First-principles data

Cs<sub>2</sub>PdPt<sub>2</sub>S<sub>4</sub> in C2/m, No. 12 by optB88-vdW → volume of the conventional unit cell (Z = 2) 486.2 Å³
ordered NbCoSi<sub>0.5</sub>Ge<sub>0.5</sub> in P-4m2, No. 115 by HSE → cell volume V 87.70 Å³, number of atoms in the cell 6
Sc2BiSbSe6 in Cm by rVV10 → unit cell volume 535.6 Å³, number of formula units Z 2, volume per atom 26.78 Å³
inverse Heusler Fe<sub>2</sub>CoGa by rVV10 → volume of the unit cell 189.8 Å³, number of atoms in the cell 16
CoRhTe<sub>6</sub> in R-3, No. 148 by r²SCAN → volume of the unit cell (hexagonal axes) 580.8 Å³, number of atoms in the cell 24
NaTaO<sub>2</sub> in R3m, No. 160 by r²SCAN → volume of the conventional unit cell (hexagonal axes, 12 atoms) 131.2 Å³
Y3RuTl3Ge2 in P-62m by HSE → unit-cell volume (Z = 1) 204.0 Å³
InGa3P3As in R3m by r2SCAN+SOC → conventional cell volume (hexagonal axes) 532.2 Å³, number of formula units Z 3, volume per atom 22.17 Å³